Ta8Cu in I4/mmm, #139
functional: DFT (PBEsol)
cell volume V (Z = 2): 307.1 Å³

Th2BiO2I in P4mm, #99
functional: MACE-MPA-0 (machine-learned potential)
volume of the unit cell: 135.1 Å³
number of atoms in the cell: 6
volume per atom: 22.52 Å³

ZrFeP in P-62m, #189
functional: SevenNet-l3i5 (machine-learned potential)
unit-cell volume: 128.0 Å³
number of formula units Z: 3

alpha-Ge
functional: DFT (PBE)
cell volume (8 atoms): 197.7 Å³

ordered Hf0.5Zr1.5TiN2 in Cm, #8
functional: DFT (PBEsol)
unit cell volume: 262.3 Å³
number of atoms in the cell: 20
volume per atom: 13.11 Å³

ThP2 in P4/nmm, #129
functional: MACE-MPA-0 (machine-learned potential)
cell volume V: 129.5 Å³
number of formula units Z: 2

HfCu3S4 in P-43m, #215
functional: HSE12s+SOC
unit cell volume (Z = 1): 182.9 Å³

Pb3HgTe4 in R3m, #160
functional: DFT (PBE)
volume of the conventional unit cell (hexagonal axes): 1076 Å³
number of formula units Z: 3
volume per atom: 44.83 Å³